Computed values

DFT-r2SCAN gives tetragonal Cu2 Ge1 [P4/nmm] an enthalpy of formation of 0.08 eV atom⁻¹. DFT-r2SCAN gives rhombohedral Au1 K3 Se2 [R-3c] an enthalpy of formation of -1.13 eV atom⁻¹. DFT-PBEsol gives tetragonal C3 Nb1 Ta1 V1 [I4mm] an enthalpy of formation of -0.57 eV atom⁻¹. DFT-r2SCAN predicts that orthorhombic Ge1 La1 Sc1 [Pnma] has an enthalpy of formation of -0.82 eV atom⁻¹. DFT-PBEsol gives NaCl-type YSe an enthalpy of formation of -1.85 eV atom⁻¹. r2SCAN+rVV10 predicts that hexagonal Ag1 Ba1 Si1 [P-6m2] has an enthalpy of formation of -0.33 eV atom⁻¹. r2SCANh predicts that cubic Cl6 Li1 Lu1 Rb2 [Fm-3m] has an enthalpy of formation of -2.42 eV atom⁻¹. revTPSS gives B2NAs [P-4m2] an enthalpy of formation of 0.11 eV atom⁻¹. DFT-PBEsol predicts that Nb2AlC MAX phase (remark: doubtful: it includes the strain energy of another functional's geometry) has an enthalpy of formation of -0.59 eV atom⁻¹. MACE-MPA-0 (machine-learned potential) predicts that trigonal Hf1 N3 Zr2 [P-3m1] has an enthalpy of formation of -1.78 eV atom⁻¹. DFT-PBEsol predicts that tetragonal Cd1 Pb1 Y1 [I4/mmm] has an enthalpy of formation of -0.45 eV atom⁻¹. PET-OMAD-S (machine-learned potential) gives B2 SnSb an enthalpy of formation of 0.07 eV atom⁻¹. DFT-r2SCAN predicts that Be3Ga2B2S9 [Cc] has an enthalpy of formation of -0.83 eV atom⁻¹. DFT-r2SCAN gives BaPtAl2 [Cmcm] an enthalpy of formation of -0.86 eV atom⁻¹. optB86b-vdW gives tetragonal Ca2 Cl2 O5 Ti2 [I4/mmm] an enthalpy of formation of -3.14 eV atom⁻¹. DFT-PBE gives rhombohedral F7 K3 Si1 [R-3] an enthalpy of formation of -3.05 eV atom⁻¹. DFT-PBE gives cubic C1 Ni2 Ta4 [Fd-3m] an enthalpy of formation of -0.43 eV atom⁻¹. DFT-r2SCAN gives orthorhombic Au1 Ca2 In1 [Cmcm] an enthalpy of formation of -0.56 eV atom⁻¹. DFT-PBE gives hexagonal Be1 Li2 Si1 [P63/mmc] an enthalpy of formation of -0.20 eV atom⁻¹. DFT-r2SCAN predicts that tetragonal Al1 N2 Ti1 [P-4m2] (remark: doubtful: it includes the strain energy of another functional's geometry) has an enthalpy of formation of -1.42 eV atom⁻¹. DFT-r2SCAN predicts that orthorhombic As1 Au2 Cs1 [Cmcm] has an enthalpy of formation of -0.45 eV atom⁻¹. HSE06+D3 gives PdP2 [C2/c] an enthalpy of formation of -0.58 eV atom⁻¹. r2SCAN+U gives trigonal Co3 Cr1 Li4 O8 [P3m1] an enthalpy of formation of -1.85 eV atom⁻¹. DFT-r2SCAN predicts that orthorhombic Li1 Na1 Pd1 [Pnma] has an enthalpy of formation of -0.12 eV atom⁻¹.